Simulation summary

Q: What does r2SCAN meta-GGA give for orthorhombic BaCuScTe₂S in Cmcm, orthorhombic?
A: The unit cell volume (Z = 4) is 634.6 Å³ and the volume per atom is 26.44 Å³.

Task: estimate the r2SCAN meta-GGA result for orthorhombic K₅VO₄F₂ in Amm2, orthorhombic.
Answer: unit cell volume 451.4 Å³, number of formula units Z 2 and volume per atom 18.81 Å³

Q: What does r2SCAN meta-GGA give for orthorhombic YbRhAl in Pnma, orthorhombic?
A: The unit cell volume (Z = 4) is 224.0 Å³.

Q: What does GGA-PBEsol give for orthorhombic disodium acetylide in Immm, orthorhombic?
A: The unit cell volume is 140.3 Å³ and the number of formula units Z is 4.

Q: What does r2SCAN+rVV10 give for hexagonal Li₈AgBi₃ in P6₃/mcm, hexagonal?
A: The unit cell volume is 504.5 Å³ and the number of atoms in the cell is 24.

Task: estimate the DFT-LDA result for orthorhombic dinitrogen oxide in Pnma, orthorhombic.
Answer: unit cell volume (Z = 4) 152.9 Å³

Task: estimate the r2SCAN meta-GGA result for orthorhombic MgTeO₄ in Pnc2, orthorhombic.
Answer: unit cell volume (12 atoms) 131.5 Å³

Task: estimate the r2SCAN+rVV10 result for RuTe2 in P21/m.
Answer: unit cell volume (Z = 2) 146.0 Å³

Q: What does HSE06 hybrid DFT give for Ag5Sn in P2/m?
A: The unit cell volume is 111.5 Å³ and the number of atoms in the cell is 6.

Task: estimate the r2SCAN meta-GGA result for orthorhombic TiCrB₂ in Pmc2₁, orthorhombic.
Answer: unit cell volume 74.16 Å³ and number of atoms in the cell 8

Task: estimate the OFR2 result for tetragonal MoCuAl₂ in P4/mmm, tetragonal.
Answer: unit cell volume (4 atoms) 55.23 Å³

Q: What does r2SCAN+rVV10 give for AgScTe2 in I-42d?
A: The unit cell volume is 536.6 Å³ and the number of atoms in the cell is 16.